Computed values

Q: What does r2SCAN+U give for orthorhombic BaSrCu3AmO7 [#25]?
A: The unit-cell volume (Z = 1) is 171.0 Å³ and the volume per atom is 13.15 Å³.

Q: What does r2SCAN give for tetragonal Zr6AuAl [#123]?
A: The unit-cell volume (8 atoms) is 167.3 Å³.

Q: What does PBEsol give for cubic MgZnAg2 [#225]?
A: The unit-cell volume is 259.8 Å³, the number of formula units Z is 4 and the volume per atom is 16.24 Å³.

Q: What does r2SCAN+rVV10 give for InS [R-3m]?
A: The unit-cell volume (hexagonal axes) is 280.2 Å³ and the number of formula units Z is 6.